Task: estimate the DFT (r2SCAN) result for CuPt$_{2}$Nb [I4/mmm].
Answer: unscreened Drude plasma energy 3.18 eV, lowest unscreened intraband plasma energy over electric-field directions 3.04 eV, lowest plasmon energy ħω_pl 13.26 eV, total solar absorptance of an opaque surface 45 %, VLT (10 nm film) 17 % and hyperbolic spectral bandwidth Δ(ħω) 0.00 eV

Q: What does DFT (r2SCAN) give for Au$_{2}$Ca$_{3}$Ge$_{3}$ [Cmcm]?
A: The unscreened Drude plasma energy is 3.32 eV, the lowest unscreened intraband plasma energy over electric-field directions is 2.56 eV, the lowest plasmon energy ħω_pl is 13.18 eV, the total solar absorptance of an opaque surface is 52 %, the VLT (10 nm film) is 25 % and the hyperbolic spectral bandwidth Δ(ħω) is 0.00 eV.